- CoCs$_2$O$_3$ [Cm]: r2SCAN+U density 4.53 g/cm³, energy above competing phases 114 meV/atom
- Hg2GeTe4 [I-4]: r2SCAN+rVV10 volume 32.6 Å³/atom
- Ge$_2$SeTe [P2$_1$/c]: r2SCAN+rVV10 volume 26.3 Å³/atom
- SSe$_3$Sn$_2$ [Pm]: PBE+D3(BJ) mean spacing of the layers 5.954 Å
- GeLi$_2$Te$_2$ [P$\bar{3}$m1]: r2SCAN+rVV10 (remark: without LO-TO splitting) top optical phonon 314 cm-1
- TiP2S6 [R3]: r2SCAN+rVV10 density 2.53 g/cm³, energy above competing phases 5 meV/atom, cohesive energy 4.07 eV/atom
- NbP$_2$ [C2/m]: r²SCAN net moment 0.00 μB/atom
- 2H-CSi [P6$_3$mc]: GW (G0W0@PBE) computed smallest direct gap 4.942 eV; vs experiment: CSi (3C, F-43m): smallest direct gap 6.0 eV (298 K)
- BeCu$_3$P$_2$ [P$\bar{4}$m2]: r²SCAN energy of formation -0.15 eV/atom
- As impurity in Al$_9$Ga$_{27}$N$_{36}$: VASP (HSE06 on PBE+U geometries) level above the valence edge 0.7232 eV, DLTS peak temperature 360 K, luminescence energy 2.74 eV, radiative electron capture coefficient 5.76 10⁻¹³ cm³/s
- Al$_3$Te$_5$Tl [Cm]: HSEsol volume 34.0 Å³/atom
- S$_3$Sb$_2$ [R$\bar{3}$m], 2D sheet, thickness of 2 layers: SevenNet-l3i5+D3(BJ) (machine-learned potential) cleavage energy 0.44 J/m2